First-principles data

Compound & Space group & Theory & Energy above the hull (EAH) [meV per atom] & Cohesive energy of the solid [eV atom⁻¹] & D$_{calc}$ [g/cm3] & Formation energy per atom including spin-orbit coupling [eV atom⁻¹] \\
\hline
Tl2Bi8S13 & C2/m & r2SCAN+rVV10 & 3 & 3.30 & 6.75 & -0.342 \\